Calculated properties

CaAg₂Te₂ in #164; r2SCANh; unit cell volume: 138.1 Å³; number of atoms in the cell: 5; volume per atom: 27.61 Å³
CuAgIn in #9; PBEsol; unit cell volume (Z = 4): 201.2 Å³
Ba₅Ir₂O₁₂ in #166; r²SCAN; unit cell volume (hexagonal axes, Z = 3): 910.9 Å³
Nb4B3C2 in Cmcm; r²SCAN; unit cell volume (Z = 4): 383.0 Å³; volume per atom: 10.64 Å³
In3Al3GaP2As5 in Cm; PBEsol; unit cell volume: 676.9 Å³; number of formula units Z: 2; volume per atom: 24.17 Å³
antimony selenide in #62; PBE+D4; unit cell volume: 528.3 Å³; number of atoms in the cell: 20; volume per atom: 26.41 Å³
Mn₂Co₂Ni₂SnGe in #38; r²SCAN; unit cell volume: 207.0 Å³; number of formula units Z: 2
Ba₄Pt₄In₂SnPbGe₈ in #107; MACE-MPA-0 (machine-learned potential); unit cell volume: 971.0 Å³; number of formula units Z: 2; volume per atom: 24.27 Å³
Hg₂Zn₄S₂Te₃Se in #8; Stillinger-Weber (force field); unit cell volume (Z = 2): 624.3 Å³
copper(III) oxide in #43; r²SCAN; unit cell volume: 392.0 Å³; number of atoms in the cell: 40
CrAs₂O₇ in #1; r²SCAN; unit cell volume: 118.8 Å³; number of atoms in the cell: 10
rock-salt yttrium monoselenide; SevenNet-l3i5 (machine-learned potential); unit cell volume: 193.5 Å³; number of formula units Z: 4; volume per atom: 24.19 Å³
Y8P3NSe4 in R-3m; r²SCAN; unit cell volume (hexagonal axes): 1073 Å³; number of atoms in the cell: 48
VRu₃ in #194; r²SCAN; unit cell volume: 107.4 Å³; number of formula units Z: 2; volume per atom: 13.42 Å³
Ca4NiO5 in Immm; r2SCAN+U; unit cell volume (Z = 2): 257.0 Å³
MgPbSSe in #187; LDA; unit cell volume (Z = 2): 178.6 Å³; volume per atom: 22.32 Å³
wurtz-stannite Cu₂CdSiS₄; optB86b-vdW; unit cell volume: 307.0 Å³; number of atoms in the cell: 16; volume per atom: 19.19 Å³
TaCo₃Si₅ in #44; r²SCAN; unit cell volume: 242.0 Å³; number of formula units Z: 2; volume per atom: 13.44 Å³
Ti₄Mo₃ in #148; r²SCAN; unit cell volume (hexagonal axes, Z = 6): 674.9 Å³
RhCo2Ru2Al5 in P4/mmm; TM; unit cell volume (Z = 1): 124.6 Å³
NiPt₃Al in #8; r²SCAN; unit cell volume (Z = 2): 140.4 Å³
ThRu₂P₂ in #62; r²SCAN; unit cell volume: 352.6 Å³; number of formula units Z: 4
Ca₃Mn₂O₅ in #71; rigid-ion Morse (force field) (remark: doubtful: it relaxed to a cell whose proportions differ from the given one's by over 8%); unit cell volume: 262.2 Å³; number of atoms in the cell: 20; volume per atom: 13.11 Å³
chalcopyrite BeSnAs₂ in #122; r²SCAN; unit cell volume: 356.5 Å³; number of formula units Z: 4
MnCo₂InN in #123; MACE-MPA-0 (machine-learned potential); unit cell volume (Z = 1): 58.57 Å³
Y2AuIn in Fm-3m; r²SCAN; unit cell volume: 399.8 Å³; number of atoms in the cell: 16
V3WIr4 in Imm2; PET-OMat-S (machine-learned potential); unit cell volume: 228.4 Å³; number of formula units Z: 2
NaCl-type plutonium arsenide; r²SCAN; unit cell volume: 205.9 Å³; number of atoms in the cell: 8
Li₃Ce₃HfS₈ in #166; r²SCAN; unit cell volume (hexagonal axes): 1038 Å³; number of atoms in the cell: 45
PbSi3C2Ge2 in Fmm2; MACE-MPA-0 (machine-learned potential); unit cell volume: 560.1 Å³; number of atoms in the cell: 32
SrCa2Zn2Ga7 in R-3m; PET-OMat-S (machine-learned potential); unit cell volume (hexagonal axes): 748.0 Å³; number of formula units Z: 3
Ti₆InGaN₂ in #225; PBEsol; unit cell volume: 554.9 Å³; number of formula units Z: 4; volume per atom: 13.87 Å³